## InPd<sub>2</sub>Sn [Imma, orthorhombic]
r²SCAN results
imaginary part of the dielectric constant due to interband transitions at 3 eV: 13
imaginary part of the dielectric constant due to interband transitions at 5 eV: 6.6

## NaBiTe2 [R-3m]
r2SCAN+rVV10 shifted to the HSE06 gap results
calculated absorption onset energy minus bandgap: 0.35 eV
photon energy hν at the 10 per micron onset of direct absorption: 2.06 eV
linear absorption coefficient (direct transitions, 589 nm): 12 per μm
theoretical maximum power conversion efficiency of a 0.5 μm thick solar cell from direct absorption: 19.4 %

## BLaO<sub>6</sub>W [P2<sub>1</sub>, monoclinic]
r²SCAN results
most intense Raman peak: 931 1/cm
percentage contribution of the strongest mode to the total integrated Raman intensity: 24
scattering efficiency of the strongest Raman line: 210 ×10⁻⁹ per cm per sr
sum of the scattering efficiencies of all Raman lines: 870 ×10⁻⁹ per cm per sr
average electronic dielectric constant: 3.77

## BaNb<sub>4</sub>O<sub>11</sub> [P6<sub>3</sub>22, hexagonal]
r2SCAN shifted to the HSE06 gap results
real part of the refractive index at 589 nm with the electric field perpendicular to c: 2.33
refractive index along the c axis at 589 nm: 2.43

## Cd<sub>2</sub>Cs<sub>3</sub>F<sub>9</sub>Mn [P-3m1, trigonal]
r2SCAN+U shifted to the HSE06 gap results
photon energy hν at the 1 per micron onset of direct absorption: 4.90 eV
calculated absorption onset energy minus bandgap: 0.93 eV
photon energy hν at the 10 per micron onset of direct absorption: 7.20 eV
linear absorption coefficient (direct transitions, 589 nm): 0.00 per μm
theoretical maximum power conversion efficiency of a 0.5 μm thick solar cell from direct absorption: 0.0 %

## RuTaW<sub>4</sub> [P-3m1, trigonal]
BLYP results
cell volume per atom: 16.7 Å^3/atom

## H<sub>4</sub>K<sub>2</sub>Pt [P4<sub>2</sub>/mnm, tetragonal], electrons
HSE06+SOC results
thermopower at 900 K for a doping level of 1e+18 cm⁻³: -755 μV K⁻¹
thermopower at 900 K for a doping level of 1e+19 cm⁻³: -557 μV K⁻¹
thermopower at 900 K for a doping level of 1e+20 cm⁻³: -359 μV K⁻¹
thermopower at 900 K for a doping level of 1e+21 cm⁻³: -167 μV K⁻¹

## AuGeTe [P-3m1], (0001) surface
r2SCAN+D4 results
WF: 4.19 eV

## Cu<sub>3</sub>Ni<sub>3</sub>Zr<sub>2</sub> [R32, rhombohedral]
EAM (force field) results
cell volume per atom: 13.5 Å^3/atom

## Ba3ZnGe3 [C2/m]
r²SCAN results
average Ba Bader charge: 1.16 e
average Zn Bader charge: -0.11 e
average Ge Bader charge: -1.12 e

## C<sub>3</sub>Ti<sub>3</sub>V(001) surface [Cmcm, orthorhombic], 6.5 Å thick layer
HSE06 results
DOS within ~0.2 eV of E<sub>F</sub>: 0.305 states/eV per atom

## amorphous Zr37La36Hf27 oxynitride with 10% N
r2SCAN+rVV10 results
remark: a learned potential made the glass
mean Born effective charge of hafnium: 4.72 e
mean Born effective charge of lanthanum: 4.26 e
mean Born effective charge of nitrogen: -3.23 e
mean Born effective charge of oxygen: -2.61 e
mean Born effective charge of zirconium: 4.89 e

## CoSi<sub>2</sub>U [Cmcm, orthorhombic]
r²SCAN results
resistivity–mean free path product along the worst axis: 44.2 ×10⁻¹⁶ Ω m²

## MnTi2F9 [C2/m]
r2SCAN+U results
magnetic moment: 0.50 μB per atom

## Na2Tl2Se3 [C2/m]
HSE06 results
calculated band gap: 0.75 eV

## AlMn<sub>6</sub>O<sub>16</sub>V [Fmmm, orthorhombic]
r2SCAN+U results
D<sub>calc</sub>: 4.96 g/cm³
formation energy with respect to competing phases: 23 meV/atom

## Mg0.75Zn0.25SiP2 [I-42d], random alloy
r²SCAN results
formation enthalpy: -0.49 eV/atom

## CaMgSe<sub>2</sub> [R-3m, rhombohedral], substitutional Pr impurity at the Ca site, in the growth environment that most promotes this defect
r2SCAN with HSE06 band edges results
remark: further charges may be stable
formation energy with the Fermi level at midgap: -0.27 eV

## Ag3NO3Se [R3c]
M06-2X results
calculated lowest direct bandgap: 5.043 eV

## Co<sub>2</sub>Ta<sub>3</sub>W [Fmm2, orthorhombic], under biaxial strain of -1.5% in the (001) plane
MACE-MPA-0 (machine-learned potential) results
ΔE vs. the undeformed cell: 6.562 meV/atom
average of the two in-plane principal stresses (tension taken as positive): -4.700 GPa

## PuRu<sub>3</sub>Ta<sub>2</sub> [P4/mmm, tetragonal]
r²SCAN results
D<sub>calc</sub>: 14.56 g/cm³
formation energy with respect to competing phases: -23 meV/atom
cohesive energy (E<sub>coh</sub>): 6.74 eV/atom
density of states at the Fermi energy: 0.42 per eV per atom

## AgGe<sub>2</sub>LaS<sub>6</sub> [C2/c, monoclinic]
r²SCAN results
average Ag Bader charge: 0.43 e
average La Bader charge: 1.98 e
average Ge Bader charge: 1.43 e
average S Bader charge: -0.88 e

## Nb<sub>2</sub>Si<sub>6</sub>W [C222, orthorhombic]
r²SCAN results
compression modulus: 200 GPa

## AlBa<sub>2</sub>Ge [Amm2, orthorhombic]
r²SCAN results
lightness in the CIE L*a*b* color space: 70
CIELAB a* (+ red, − green): 1
CIELAB b*: -4
C*: 4

## Al<sub>2</sub>CuTi [P4/mmm, tetragonal]
r²SCAN results
phonon-limited resistivity at 300 K along the most conductive direction (r2SCAN): 8.46 μΩ·cm
ratio of the largest to the smallest principal resistivity calculated with r2SCAN: 1.50
phonon-limited resistivity at 77 K from the Ziman formula (r2SCAN): 1.15 μΩ·cm
r2SCAN relative temperature coefficient of the electron-phonon resistivity, d(ln ρ)/dT, at 300 K: 0.394 % per K
Drude mean free time of electrons at 300 K from the r2SCAN functional: 20.6 fs
ħω_p (r²SCAN): 4.67 eV

## AuO [C2/c], at 600 K
r²SCAN results
median velocity of phonons carrying heat along the best-conducting direction: 1.5 km s⁻¹
τ<sub>median</sub> of heat carriers along the axis of largest κ: 9.8 ps

## SrZnSb [C2/m]
r2SCAN+rVV10 results
elastic modulus c<sub>44</sub>: 8.5 GPa
elastic modulus c<sub>55</sub>: 20.6 GPa
elastic modulus c<sub>66</sub>: 29.1 GPa
elastic modulus c<sub>15</sub>: -3.8 GPa
elastic modulus c<sub>25</sub>: -3.4 GPa
elastic modulus c<sub>35</sub>: 0.2 GPa

## InPd<sub>3</sub> [Immm, orthorhombic]
r²SCAN results
a-axis lattice constant: 4.119 Å
length of lattice vector b: 4.125 Å
cell length c: 7.527 Å
D<sub>calc</sub>: 11.27 g/cm³
average nearest-neighbor distance ⟨d<sub>NN</sub>⟩: 2.789 Å
avg. distance from In to its 12 NNs: 2.832 Å

## MnRb<sub>2</sub>S<sub>4</sub>Ti [Fddd, orthorhombic]
r2SCAN+rVV10 results
per-atom electron population of the occupied Rb(4p) states: 6.0
barycentre of the filled part of the Rb 4p band referenced to the valence band edge E<sub>v</sub>: -10.92 eV
per-atom electron population of the occupied Mn(3d) states: 5.3
barycentre of the filled part of the Mn 3d band referenced to the valence band edge E<sub>v</sub>: -2.73 eV
per-atom electron population of the occupied Ti(3d) states: 2.7
per-atom electron population of the occupied S(3p) states: 4.9

## Pd<sub>5</sub>Sn [C2/m, monoclinic], under biaxial strain of -3% in the (010) plane
PBEsol results
minimum optical phonon frequency ω<sub>min</sub> at the Γ point (imaginary modes negative): 92.55 1/cm

## InN<sub>2</sub>Y [Pna2<sub>1</sub>, orthorhombic]
r2SCAN with independent particles and HSE06's gap, where absorption reaches 1 per μm results
remark: by direct transitions alone, 0.21 eV above the indirect gap
E(α = 1 μm⁻¹): 2.75 eV

## Ir<sub>4</sub>Mg<sub>2</sub>RhY<sub>2</sub>Zn<sub>3</sub> [Pm, monoclinic]
r²SCAN results
magnetic moment: 0.00 μB per atom